Simulation summary

Within DFT-PBEsol, Cd5S4Te [R3m] is found to have a unit-cell volume (hexagonal axes) of 792.6 Å³, a number of atoms in the cell of 30 and a volume per atom of 26.42 Å³. CoGa2O4 [#227] was studied in r2SCANh, where its unit-cell volume (56 atoms) equals 575.7 Å³ and its volume per atom equals 10.28 Å³. Within hybrid DFT (HSE06), scheelite-type CsTcO4 is found to have a unit-cell volume of 527.6 Å³, a number of atoms in the cell of 24 and a volume per atom of 21.98 Å³. Within DFT-PBEsol, half-Heusler LiInSn [F-43m] is found to have a unit-cell volume of 298.4 Å³ and a number of atoms in the cell of 12. Within hybrid DFT (HSE06), Pb2SSe [#129] is found to have a unit-cell volume of 224.2 Å³ and a number of atoms in the cell of 8. RbLi3Ga4H4 [#6] was studied in DFT-PBEsol, where its unit-cell volume equals 217.2 Å³ and its number of formula units Z equals 1. Within DFT (r2SCAN), Sc5SeO4 [#166] is found to have a unit-cell volume (hexagonal axes) of 379.2 Å³ and a number of formula units Z of 3. Within DFT-PBEsol, Ga2AlAs3 [#119] is found to have a unit-cell volume (12 atoms) of 272.7 Å³ and a volume per atom of 22.73 Å³. Within MACE-MPA-0 (machine-learned potential), Ba2SnBi2 [#71] is found to have a unit-cell volume (Z = 2) of 384.5 Å³ and a volume per atom of 38.45 Å³. Within DFT (LDA), IrSb [#216] is found to have a unit-cell volume of 194.0 Å³ and a number of atoms in the cell of 8. Within DFT (r2SCAN), Hf2Re3Pt [#194] is found to have a unit-cell volume (Z = 2) of 204.8 Å³. Sc4HfN5 [Immm] was studied in DFT (r2SCAN), where its unit-cell volume (Z = 2) equals 227.8 Å³. CsKHgSe2 [I-4m2] was studied in LAK, where its unit-cell volume (Z = 2) equals 359.3 Å³. Within DFT (r2SCAN), NaSrAs [#129] is found to have a unit-cell volume (6 atoms) of 164.1 Å³. Within DFT (r2SCAN), BaAu2NbS4 [#1] is found to have a unit-cell volume of 1933 Å³ and a number of formula units Z of 10. Within BEEF-vdW, Cu3Au-type PtCu3 is found to have a unit-cell volume (4 atoms) of 53.05 Å³. Fe2Ni [Fm-3m] was studied in DFT-PBEsol, where its unit-cell volume (12 atoms) equals 157.0 Å³. Er4CoAs [#124] was studied in DFT-PBE, where its unit-cell volume (Z = 2) equals 285.7 Å³. Mg3O2(TeO3) [#4] was studied in r2SCAN+rVV10, where its unit-cell volume (72 atoms) equals 884.9 Å³. NiAlSb [#216] was studied in DFT (LDA), where its unit-cell volume (12 atoms) equals 199.5 Å³. Within r2SCAN+rVV10, NiCoCrNbO6 [#148] is found to have a unit-cell volume (hexagonal axes) of 614.4 Å³, a number of atoms in the cell of 60 and a volume per atom of 10.24 Å³. Li2CuVS4 [#121] was studied in DFT (r2SCAN), where its unit-cell volume (16 atoms) equals 308.5 Å³. Within r2SCAN+U, FeP2O6 [#15] is found to have a unit-cell volume of 421.6 Å³ and a number of formula units Z of 4. Within MACE-MPA-0 (machine-learned potential), NaCaCoH6 [F-43m] is found to have a unit-cell volume (36 atoms) of 341.7 Å³. Nb3Co3Be2P [#174] was studied in DFT (r2SCAN), where its unit-cell volume equals 111.0 Å³ and its number of formula units Z equals 1. Within PET-OMAD-S (machine-learned potential), LaPb3 [#221] is found to have a unit-cell volume of 118.0 Å³ and a number of formula units Z of 1. Within DFT-PBEsol, ScSi2TaO8 [#119] is found to have a unit-cell volume of 249.1 Å³ and a number of atoms in the cell of 24. Within hybrid DFT (HSE06), Ag8Ta3Nb4SbO24 [#139] is found to have a unit-cell volume (80 atoms) of 984.8 Å³. LaBiAl2O6 [#123] was studied in SevenNet-0 (machine-learned potential), where its unit-cell volume equals 109.4 Å³, its number of formula units Z equals 1 and its volume per atom equals 10.94 Å³. Within PET-OMAD-S (machine-learned potential), SrTiO3 [#99] is found to have a unit-cell volume of 58.95 Å³ and a number of atoms in the cell of 5. Within DFT (r2SCAN), Mg3Ni2Rh2Sn5 [R3m] is found to have a unit-cell volume (hexagonal axes, 36 atoms) of 708.8 Å³. AsAlN2 [P3m1] was studied in PET-OMat-S (machine-learned potential), where its unit-cell volume equals 116.5 Å³ and its number of atoms in the cell equals 8.